Task: estimate the PBE result for Ni$_{6}$P in Cmcm, #63.
Answer: magnetic moment 0.00 μB/formula unit

Q: What does r2SCAN give for LiSr$_{2}$BO$_{3}$F$_{2}$ in P$\bar{4}$2$_{1}$m, #113?
A: The net magnetic moment is 0.00 μB per formula unit.

Q: What does r2SCAN+U give for CoNi$_{2}$RbO$_{6}$ in C2/m, #12?
A: The magnetic moment per formula unit is 0.00 μB.

Q: What does r2SCAN give for Nb$_{2}$HfO$_{7}$ in Pa$\bar{3}$, #205?
A: The magnetic moment is 0.00 μB per formula unit.

Task: estimate the PBEsol result for Eu$_{2}$Se$_{3}$S in Imm2, #44 (remark: another spin order may be lower).
Answer: magnetic moment 12.00 μB per formula unit

Task: estimate the r2SCAN result for TiVSi4 in F222.
Answer: magnetic moment 0.00 μB/formula unit

Q: What does HSE06 give for RuLaBa$_{2}$S$_{6}$ in Fm$\bar{3}$m, #225 (remark: not the ground state)?
A: The net moment is 3.0 μB/formula unit.

Q: What does vdW-DF3-opt2 give for HoAu7 in Fm-3m (remark: 4f moments left out)?
A: The magnetic moment per formula unit is 0.00 μB.

Task: estimate the r2SCAN result for KO$_{3}$ in I4/mcm, #140.
Answer: total magnetic moment 0.00 μB per formula unit

Q: What does r2SCAN give for Rb3YF6 in P21/c?
A: The magnetic moment is 0.00 μB per formula unit.

Q: What does rev-vdW-DF2 give for SnIn$_{2}$Se$_{4}$ in C2/m, #12?
A: The magnetic moment is 0.00 μB/formula unit.

Q: What does r2SCAN+D4 give for Y2TeI4 in P21/m?
A: The total magnetic moment is 0.00 μB per formula unit.